Calculated properties

Q: What does r²SCAN+rVV10 give for BaSrSn2Bi [Imm2]?
A: The distance between the nearest tin and bismuth atoms is 2.90 Å, the Sn–Sn nearest-neighbor distance is 2.90 Å, the distance between the nearest strontium and bismuth atoms is 3.38 Å and the distance between the nearest barium and bismuth atoms is 3.70 Å.